half-Heusler VCoSn; DFT-PBEsol; lowest optical phonon at the zone centre (negative if imaginary): 228.5 cm⁻¹; mean linear thermal expansion coefficient at 300 K: 7.942 10⁻⁶/K; mean Grüneisen parameter at 300 K: 1.640; heat capacity at constant pressure at 300 K: 69.09 J/(mol K); entropy at 298.15 K: 84.78 J/(mol K); birefringence (extraordinary less ordinary index): 0.000
Ge1 Ru2 Zn1 (Fm-3m); DFT (r2SCAN); energy above hull: 45 meV/atom; cohesive energy: 4.63 eV/atom; states at Fermi level: 0.85 per eV per atom; unenhanced Sommerfeld coefficient: 8.04 mJ/(mol K²); density: 10.59 g/cm³
Mg5 Sb4 Sr1 (P-3m1); r²SCAN+rVV10; vibrational entropy (50 K): 49 J/(mol K); vibrational entropy (100 K): 138 J/(mol K); vibrational entropy (200 K): 276 J/(mol K); vibrational entropy (298 K): 368 J/(mol K); vibrational entropy (600 K): 538 J/(mol K); vibrational entropy (1000 K): 664 J/(mol K)
Co7 Ti2 (Fmmm), (001)-oriented surface, d_slab = 11.6 Å; PBEsol+DMFT; electronic heat capacity coefficient γ: 88.515 mJ/(mol K²)
Bi3 In3 S8 (R-3m); r²SCAN+rVV10; energy above hull: 125 meV/atom; cohesive energy: 3.36 eV/atom; states at Fermi level: 0.22 per eV per atom; unenhanced Sommerfeld coefficient: 7.1 mJ/(mol K²); density: 5.50 g/cm³; formation energy with spin-orbit coupling: -0.422 eV/atom
CaNiIn2 (Cmcm); PBEsol+DMFT; electronic heat capacity coefficient γ: 5.176 mJ/(mol K²)
amorphous Si74Ba26 oxide; r²SCAN+rVV10 (remark: a learned potential made the glass); vibrational entropy at 300 K: 2.16 k_B per atom; zero-point energy: 91.9 meV/atom
Ag5 Mg4 (P63/mcm); DFT (r2SCAN); energy above hull: 60 meV/atom; cohesive energy: 2.49 eV/atom; states at Fermi level: 0.27 per eV per atom; unenhanced Sommerfeld coefficient: 5.76 mJ/(mol K²); density: 6.47 g/cm³
Cd2 Hg1 S4 Zn1 (P-4m2); PET-OMAD-S (machine-learned potential); lowest optical phonon at the zone centre (negative if imaginary): 26.69 cm⁻¹; mean linear thermal expansion coefficient at 300 K: 4.463 10⁻⁶/K; mean Grüneisen parameter at 300 K: 0.516; heat capacity at constant pressure at 300 K: 185.36 J/(mol K); entropy at 298.15 K: 292.96 J/(mol K)
NbWTa2Si4 (Pmm2); PBEsol+DMFT; electronic heat capacity coefficient γ: 8.576 mJ/(mol K²)
Ag1 Al2 Ni3 (P4/mmm); PBEsol+DMFT; electronic heat capacity coefficient γ: 7.236 mJ/(mol K²)
Ag1 La2 O1 P2 (C2/m); DFT (r2SCAN); isochoric heat capacity (50 K): 43.2 J/(mol K); isochoric heat capacity (100 K): 87.0 J/(mol K); isochoric heat capacity (200 K): 124.8 J/(mol K); isochoric heat capacity (298 K): 136.8 J/(mol K); isochoric heat capacity (600 K): 146.4 J/(mol K); isochoric heat capacity (1000 K): 148.2 J/(mol K)
Au2 Bi1 Pd1 (Pmmn); DFT (r2SCAN); energy above hull: 61 meV/atom; cohesive energy: 3.40 eV/atom; states at Fermi level: 0.30 per eV per atom; unenhanced Sommerfeld coefficient: 2.80 mJ/(mol K²); density: 14.87 g/cm³; formation energy with spin-orbit coupling: -0.040 eV/atom
N2 S2 Sn1 (C2/m); r²SCAN+rVV10; vibrational entropy (50 K): 30.5 J/(mol K); vibrational entropy (100 K): 71.5 J/(mol K); vibrational entropy (200 K): 133.0 J/(mol K); vibrational entropy (298 K): 175.0 J/(mol K); vibrational entropy (600 K): 254.0 J/(mol K); vibrational entropy (1000 K): 313.5 J/(mol K)
ScPdGa (Pnma); DFT (r2SCAN); vibrational entropy (50 K): 12.6 J/(mol K); vibrational entropy (100 K): 38.4 J/(mol K); vibrational entropy (200 K): 80.1 J/(mol K); vibrational entropy (298 K): 107.7 J/(mol K); vibrational entropy (600 K): 158.7 J/(mol K); vibrational entropy (1000 K): 196.5 J/(mol K)
Ir3 Y2 Zr5 (Cmc21); DFT (r2SCAN); energy above hull: 38 meV/atom; cohesive energy: 6.50 eV/atom; states at Fermi level: 0.96 per eV per atom; unenhanced Sommerfeld coefficient: 22.6 mJ/(mol K²); density: 9.18 g/cm³; formation energy with spin-orbit coupling: -0.692 eV/atom